With r²SCAN, we obtain for ScNbFeGe2 (scandium niobium iron germanide) in C2/m, monoclinic a volume of the unit cell (Z = 4) of 321.6 Å³.
With SevenNet-0 (machine-learned potential), we obtain for intermetallic Au3Cu in R-3m, rhombohedral a volume of the unit cell (hexagonal axes) of 201.3 Å³ and a number of atoms in the cell of 12.
With SevenNet-0 (machine-learned potential), we obtain for intermetallic AgCuPdSn in Pm, monoclinic a volume of the unit cell of 133.9 Å³, a number of formula units Z of 2 and a volume per atom of 16.74 Å³.
With GGA-PBEsol, we obtain for Hg2PbS3 in P-3m1 a volume of the unit cell (Z = 1) of 131.6 Å³.
With r2SCAN-L, we obtain for C49 zirconium disilicide a volume of the unit cell (12 atoms) of 201.7 Å³.
With r²SCAN, we obtain for La2InFeO6 in R-3 (remark: not the ground state) a volume of the unit cell (hexagonal axes) of 393.6 Å³ and a number of formula units Z of 3.
With MACE-MPA-0 (machine-learned potential), we obtain for BaSrZrTiO6 in Pmmm, orthorhombic a volume of the unit cell of 138.6 Å³ and a number of atoms in the cell of 10.
With GGA-PBEsol, we obtain for W2Cr4GeSi in P4/mmm, tetragonal a volume of the unit cell of 102.6 Å³ and a number of atoms in the cell of 8.
With GGA-PBEsol, we obtain for Ti2Nb3CN4 in Immm, orthorhombic a volume of the unit cell (Z = 2) of 202.8 Å³ and a volume per atom of 10.14 Å³.
With rev-vdW-DF2, we obtain for GeSi6C3 in R3m a volume of the unit cell (hexagonal axes, Z = 3) of 429.1 Å³.
Calculations on AlCoO3 (aluminum cobalt oxide) in Pm-3m, cubic with SevenNet-l3i5 (machine-learned potential) yield a volume of the unit cell (5 atoms) of 47.61 Å³.
With r²SCAN, we obtain for intermetallic CeRuGa2 in Cmcm, orthorhombic a volume of the unit cell of 296.2 Å³ and a number of formula units Z of 4.